Calculations on W2Fe21C6 in Fm-3m with r2SCAN yield a conventional cell volume (Z = 4) of 1159 Å³.
With r2SCAN+rVV10, we obtain for Tl3Sc9C2 in P-3m1, no. 164 a conventional cell volume (14 atoms) of 277.3 Å³.
With PET-OMat-S+D3(BJ) (machine-learned potential), we obtain for As2SeTe2 in R3m a conventional cell volume (hexagonal axes) of 382.9 Å³, a number of formula units Z of 3 and a volume per atom of 25.53 Å³.
With r2SCAN+rVV10, we obtain for VCs3S4 in I-43m, no. 217 a conventional cell volume (Z = 2) of 555.8 Å³ and a volume per atom of 34.74 Å³.
Calculations on Os2Zr5B8 in Immm, no. 71 with r2SCAN yield a conventional cell volume of 347.1 Å³, a number of atoms in the cell of 30 and a volume per atom of 11.57 Å³.
With PBEsol, we obtain for wurtzite indium antimonide a conventional cell volume of 138.7 Å³ and a number of atoms in the cell of 4.
With CAM-B3LYP, we obtain for Zn2HgCd3Te6 in P3m1, no. 156 a conventional cell volume of 399.5 Å³ and a number of atoms in the cell of 12.
Calculations on TiHfGe2Te2 in P4mm, no. 99 with HSE06 yield a conventional cell volume of 120.7 Å³ and a number of atoms in the cell of 6.
With r2SCAN, we obtain for GaBeNi2 in P4/mmm, no. 123 a conventional cell volume (4 atoms) of 41.28 Å³ and a volume per atom of 10.32 Å³.
Calculations on Re2AgBa4LiN8 in Pm, no. 6 with r2SCAN yield a conventional cell volume (Z = 1) of 279.8 Å³.
With r2SCAN, we obtain for Zn4Ag8La in I4/mmm, no. 139 a conventional cell volume of 461.2 Å³ and a number of atoms in the cell of 26.
Calculations on VNbHf2N4 in Cm, no. 8 with MACE-MPA-0 (machine-learned potential) yield a conventional cell volume (Z = 2) of 175.8 Å³.
With r2SCAN, we obtain for TaNiTe2 in Pmna a conventional cell volume of 379.7 Å³, a number of atoms in the cell of 16 and a volume per atom of 23.73 Å³.
With PBEsol, we obtain for Pt2Ni2Co in C2, no. 5 a conventional cell volume of 124.0 Å³ and a number of atoms in the cell of 10.
With EAM (force field), we obtain for CoZrMg in Cmcm, no. 63 (remark: doubtful: it relaxed to a cell whose proportions differ from the given one's by over 8%) a conventional cell volume (12 atoms) of 214.9 Å³.
Calculations on SiZrCN in P4/mmm, no. 123 with AM05 yield a conventional cell volume (4 atoms) of 43.86 Å³.